We ran r2SCAN on the (101̄0) surface plane of Y₃Rh₂NiIn₃ intermetallic (P6̄2m, no. 189) (12.8 Å thick layer) and found that its mean distance to the nearest neighbour is 2.767 Å, its distance between the film's outermost nuclei is 11.34 Å and its shortest distance between two atoms is 2.656 Å.
We ran r2SCAN on strontium tin oxide (Sr₄Sn₄O₁₁) (P1, no. 1) and found that its electrons per atom (filled shells, Sn 5s) is 0.8, its band centre from the valence band top (filled shells, Sn 5s) is -7.29 eV, its electrons per atom (filled shells, Sn 5p) is 1.1, its band centre from the valence band top (filled shells, Sn 5p) is -5.05 eV, its electrons per atom (filled shells, O 2p) is 5.2 and its band centre from the valence band top (filled shells, O 2p) is -3.66 eV.
We ran r2SCAN+U and HSE06 on vanadyl molybdate (Cm, no. 8) and found that its electronic permittivity is 5.23, its ionic permittivity is 21.3, its refractive index is 2.29, its birefringence is 0.363, its reflectance below the gap is 0.153 and its electronic polarisability is 11.9 Å³ per formula unit.
When TiCuPS₅ (P1̄, no. 2) is calculated with r2SCAN+rVV10, the shear modulus is 14.0 GPa, the Young's modulus is 35.5 GPa, the Poisson ratio is 0.27, the density is 3.02 g/cm³, the hydrostatic bulk modulus is 22.0 GPa and the universal anisotropy index is 4.5.
We ran band alignment in G0W0 (on r2SCAN's bands) on the (100) surface plane of perovskite samarium scandium oxide (remark: 4f levels left out) and found that its surface ionisation energy by G0W0 at the most stable face is 7.58 eV and its surface electron affinity by G0W0 at the most stable face is 0.54 eV.
When a film of rock-salt terbium arsenide (100) on monoclinic lead sesquioxide (101̄) is calculated with r2SCAN+rVV10 (remark: this method failed a lab check: work of separation), the work of separation is 1.76 J/m².
When interstitial S (Sᵢ) in calcium thiosilicate (Pnma, no. 62) is calculated with r2SCAN with HSE06 band edges, the zero phonon line (hole capture at charge -2) is 2.30 eV, the relaxation energy (hole capture at charge -2) is 0.72 eV, the mean phonon energy (hole capture at charge -2) is 26 meV, the lower bound on the Huang Rhys factor (hole capture at charge -2) is 27.3, the classical barrier to nonradiative capture (hole capture at charge -2) is 0.86 eV and the emission peak if radiative (hole capture at charge -2) is 1.57 eV.
When lithium palladium chloride (LiPdCl₄) (P2₁/c, no. 14) is calculated with r2SCAN+rVV10 shifted to the HSE06 gap, the computed onset above band gap is 0.05 eV, the onset of direct absorption at 10 per μm is 2.09 eV and the efficiency of an ideal solar cell 0.5 μm thick by direct absorption is 21.5 %.
When Pd2RhO6 (P42/mnm) is calculated with r2SCAN, the site moments (Pd) is 0.10 μB and the site moments (Rh) is 0.57 μB.
When cesium strontium chloride (Cs₃Sr₂Cl₇) (I4/mmm, no. 139) is calculated with r2SCAN+rVV10, the electron mass (in the ab plane) is 0.43 m_e and the electron mass (along c) is 0.52 m_e.
We ran r2SCAN+U on Mn2Mo3O8 (P63mc) and found that its electrons per atom (filled shells, Mn 3d) is 5.2, its band centre from the valence band top (filled shells, Mn 3d) is -2.47 eV, its electrons per atom (filled shells, Mo 4d) is 3.9, its band centre from the valence band top (filled shells, Mo 4d) is -3.72 eV, its electrons per atom (filled shells, O 2p) is 4.9 and its band centre from the valence band top (filled shells, O 2p) is -4.19 eV.
We ran r2SCAN on CuPdPtCo₂Si (Pmm2, no. 25) (superlattice with 3/3 periodicity) and found that its magnetic moment is 0.5 μB per atom.
We ran r2SCAN+rVV10 on the (512̄) surface plane of La₃Si₃Cl₂ (C2/m, no. 12) (Cl (out of SiCl) termination above Si (out of SiCl) and La₂Si₂Cl) and found that its surface energy is 0.9 J/m².
When a Ge–Ti defect pair (GeZr–TiZr) in monoclinic zirconium(IV) oxide is calculated with PBE0, the transition level above valence band (+1/0) is 1.10 eV, the transition level above valence band (0/-2) is 4.10 eV and the transition level above valence band (-2/-3) is 4.45 eV.
We ran r2SCAN on RbSrPO4 (Pnma) and found that its formation energy is -2.9 eV per atom.
When O vacancy in ScVTe2O8 (P21/c) (site 4e at 0.24 0.57 0.86, in the growth that favours it most) is calculated with r2SCAN+rVV10 with HSE06 band edges, the formation energy with Fermi level in mid gap is 0.52 eV.
We ran r2SCAN on ordered Mg₀.₄Cd₀.₆S (Imm2, no. 44) ((100) in-plane biaxial strain of +2%, no out-of-plane cell relaxation) and found that its mean distance to the nearest neighbour is 2.521 Å, its shortest distance from Cd to its first shell of neighbours is 2.566 Å and its longest distance from Cd to its first shell of neighbours is 2.587 Å.
We ran BEEF-vdW on rhenium niobium tungsten selenide (ReNb₂WSe₈) (Pmm2, no. 25) and found that its volume is 23 Å³ per atom.
We ran HSE06 on calcium silver arsenide (CaAgAs) (P4/nmm, no. 129) and found that its computed least direct gap is 0.35 eV, its computed band gap with spin-orbit coupling is 0.27 eV and its computed least direct gap with spin-orbit coupling is 0.27 eV.
We ran r2SCAN with HSE06's opening on amorphous SiO₂/largely crystalline HfO₂ with a layer of B-Nb oxide containing 75% B and 25% Nb (remark: a learned potential made the glass) and found that its computed slab gap is 4.386 eV.
When titanium nickel carbide (Ti₃NiC) (Cmcm, no. 63) is calculated with r2SCAN, the states at the Fermi level per eV per atom of its element (Ti 3d) is 0.78, the states at the Fermi level per eV per atom of its element (Ni 3d) is 0.49 and the states at the Fermi level per eV per atom of its element (C 2p) is 0.063.
When WRb₂Br₂F₄ (I4/mmm, no. 139) is calculated with r2SCAN+U+rVV10, the mean Bader charge (Rb) is 0.89 e, the mean Bader charge (W) is 2.46 e, the mean Bader charge (Br) is -0.61 e and the mean Bader charge (F) is -0.75 e.
We ran r2SCAN+rVV10 on yttrium cobalt telluride (Y₅CoTe₄) (I4/m, no. 87) and found that its electron effective mass is 1.40 electron masses.
When ordered GeSe₀.₂S₀.₈ (C2/m, no. 12) is calculated with r2SCAN, the elastic constant (C44) is 43.8 GPa, the elastic constant (C55) is 56.1 GPa, the elastic constant (C66) is 66.7 GPa, the elastic constant (C15) is -9.8 GPa, the elastic constant (C25) is -17.7 GPa and the elastic constant (C35) is 20.5 GPa.
We ran r2SCAN on terbium nickel boride (Tb₂Ni₃B₆) (Cmmm, no. 65) and found that its elastic constant (C44) is 153 GPa, its elastic constant (C55) is 169 GPa and its elastic constant (C66) is 147 GPa.
We ran r2SCAN on Li₂Sr₃Sn₅ intermetallic (P4/mbm, no. 127) and found that its bulk modulus is 36 GPa.
When rubidium thallium gallium bromide (Rb₂TlGaBr₄) (P2/m, no. 10) is calculated with r2SCAN+rVV10 shifted to the HSE06 gap, the refractive index at 589 nm (perpendicular to the bc plane) is 1.94, the refractive index at 589 nm (along b) is 1.96 and the refractive index at 589 nm (along c) is 1.96.
We ran HSE06 + spin-orbit coupling on conduction electrons in defect chalcopyrite Al₂HgS₄ and found that its highest power factor over relaxation time (300 K) is 2.2 ×10¹⁰ W/(m K² s), its highest power factor over relaxation time (600 K) is 6.7 ×10¹⁰ W/(m K² s) and its highest power factor over relaxation time (900 K) is 16 ×10¹⁰ W/(m K² s).
We ran r2SCAN on Y₅RuZn₄ intermetallic (P4/mmm, no. 123) and found that its electrons per atom (filled shells, Y 4d) is 2.4, its band centre from the Fermi level (filled shells, Y 4d) is -1.76 eV, its electrons per atom (filled shells, Ru 4d) is 7.5, its band centre from the Fermi level (filled shells, Ru 4d) is -1.70 eV, its electrons per atom (filled shells, Zn 3d) is 9.9 and its band centre from the Fermi level (filled shells, Zn 3d) is -7.20 eV.
We ran r2SCAN+rVV10 on potassium manganese zirconium telluride (K₃MnZr₂Te₆) (C2/m, no. 12) and found that its distance to the next valence band of its spin is 0.54 eV.
When Au3Cu (Pm-3m) (-2% biaxial strain in the (110) plane) is calculated with PBEsol, the lowest optical phonon at the zone centre (negative if imaginary) is 77.76 cm⁻¹.
When TaNbW6 (Cmmm) is calculated with r2SCAN (remark: metallic, and in good metals electrons carry most of the heat), the electronic thermal conductivity by Wiedemann Franz at 300 K is 160 W/(m K), the bulk over shear modulus is 2.23, the longitudinal sound speed is 5.11 km/s, the transverse sound speed is 2.71 km/s, the mean sound speed is 3.03 km/s, the Debye temperature is 355 K and the minimum lattice thermal conductivity is 0.91 W/(m K).